amorphous La<sub>0.51</sub>Al<sub>0.34</sub>Zr<sub>0.15</sub>O<sub>x</sub>N<sub>y</sub> (N/(N+O) = 0.16) was studied in r²SCAN+rVV10 (remark: a learned potential made the glass), where its vibrational entropy at 300 K equals 2.56 k_B per atom and its zero-point energy equals 65.7 meV/atom.
amorphous Co57B34P9 was studied in DFT-r2SCAN (remark: a learned potential made the glass), where its vibrational entropy at 300 K equals 2.47 k_B per atom and its zero-point energy equals 61.5 meV/atom.
amorphous ZnO-In<sub>2</sub>O<sub>3</sub>-ZrO<sub>2</sub> (35.5 mol% ZrO<sub>2</sub> and 18.3 mol% In<sub>2</sub>O<sub>3</sub>, balance ZnO) was studied in r²SCAN+rVV10 (remark: a learned potential made the glass), where its vibrational entropy at 300 K equals 2.65 k_B per atom and its zero-point energy equals 61.1 meV/atom.
Within r²SCAN+rVV10, amorphous Al47Hf36W17 oxide (remark: a learned potential made the glass) is found to have a vibrational entropy at 300 K of 2.12 k_B per atom and a zero-point energy of 79.1 meV/atom.
amorphous Se<sub>45</sub>Te<sub>40</sub>Ge<sub>10</sub>As<sub>5</sub> was studied in r²SCAN+rVV10 (remark: a learned potential made the glass), where its vibrational entropy at 300 K equals 5.51 k_B per atom and its zero-point energy equals 22.4 meV/atom.
amorphous Se<sub>46</sub>Si<sub>28</sub>Sb<sub>14</sub>Ge<sub>12</sub> was studied in r²SCAN+rVV10 (remark: a learned potential made the glass), where its vibrational entropy at 300 K equals 4.26 k_B per atom and its zero-point energy equals 36.1 meV/atom.
Within DFT-r2SCAN, amorphous Ni41Cu24Al23P12 (remark: a learned potential made the glass) is found to have a vibrational entropy at 300 K of 3.49 k_B per atom and a zero-point energy of 39.9 meV/atom.
amorphous Al72Ta28 oxide was studied in r²SCAN+rVV10 (remark: a learned potential made the glass), where its vibrational entropy at 300 K equals 1.90 k_B per atom and its zero-point energy equals 84.8 meV/atom.
Within r²SCAN+rVV10, amorphous TiO<sub>2</sub>-Al<sub>2</sub>O<sub>3</sub>-Ta<sub>2</sub>O<sub>5</sub> (18.2 mol% Al<sub>2</sub>O<sub>3</sub> and 7.5 mol% Ta<sub>2</sub>O<sub>5</sub>, balance TiO<sub>2</sub>) (remark: a learned potential made the glass) is found to have a vibrational entropy at 300 K of 1.96 k_B per atom and a zero-point energy of 79.2 meV/atom.
amorphous SnO<sub>2</sub>-SiO<sub>2</sub>-ZnO (26 mol% SiO<sub>2</sub> and 22 mol% ZnO, balance SnO<sub>2</sub>) was studied in r²SCAN+rVV10 (remark: a learned potential made the glass), where its vibrational entropy at 300 K equals 2.27 k_B per atom and its zero-point energy equals 76.8 meV/atom.
Within r²SCAN+rVV10, amorphous ZnO-Ga<sub>2</sub>O<sub>3</sub>-WO<sub>3</sub> (22.2 mol% WO<sub>3</sub> and 11.1 mol% Ga<sub>2</sub>O<sub>3</sub>, balance ZnO) (remark: a learned potential made the glass) is found to have a vibrational entropy at 300 K of 2.68 k_B per atom and a zero-point energy of 65.6 meV/atom.